crystal	space group	functional	incompressibility [GPa]
C20H20I2N8	No. 2	r2SCAN+rVV10	14